eriochalcite (CuCl₂·2H₂O) by r2SCAN+rVV10 -> ΔH_f -0.98 eV/atom; vs measured: formation enthalpy -820 kJ/mol for CuCl2(H2O)2 (single crystal)
cubic GaIrRuV (space group F4̄3m), at 1.5 GPa by r2SCAN meta-GGA -> electronic density of states near the Fermi level (within about 0.2 eV) 0.673 states/eV per atom, mean magnitude of the group velocity on the Fermi surface 1.795 10⁵ m/s, near-E_F spin polarization 97.08 %, largest local magnetic moment (spin contribution) 1.076 μ_B
triclinic Ag₂AlGaTe₆Zn₂ (space group P1), at 3 GPa by PET-MAD-S 1.6 (machine-learned potential) -> lowest optical phonon frequency at Γ (imaginary shown as negative) 28.50 1/cm
tetragonal AlCo₂Cu₂GaRu₂ (space group P4mm), 2 + 2 superlattice by r2SCAN meta-GGA (remark: doubtful) -> ΔH_f -0.01 eV/atom
FeUSe3 (space group Cmcm) by r2SCAN meta-GGA -> shear modulus 37.8 GPa, elastic modulus (E) 97.2 GPa, negative ratio of transverse to axial strain 0.29, ρ 8.02 g/cm^3, bulk modulus −V(∂P/∂V) 72.4 GPa, universal anisotropy index A^U 0.43
orthorhombic CsSe₃TmZn (space group Cmcm), at 300 K by r2SCAN+rVV10 -> phonon thermal conductivity 1.7 W/m-K, lattice thermal conductivity κ_l in the absence of isotopic disorder 1.7 W/m-K, lattice thermal conductivity κ_L for 100 nm grains 1.3 W/m-K, lattice heat diffusivity 1.2 mm²/s, ρc_v 1.38 MJ/(m³ K), anharmonic phonon linewidth as a percentage of phonon frequency (weighted by heat capacity) 1.7
hexagonal N₇Si₄SrY (space group P6₃mc), positive charge carriers (holes) by r2SCAN + SOC -> (S²σ/τ)_max at T = 300 K 18 ×10¹⁰ W/(m K² s), (S²σ/τ)_max at T = 600 K 29 ×10¹⁰ W/(m K² s), (S²σ/τ)_max at T = 900 K 36 ×10¹⁰ W/(m K² s)
monoclinic BaCF (space group C2/m), substitutional nitrogen impurity at the carbon site, 1 in 8 by r2SCAN meta-GGA -> substitution energy -0.86 eV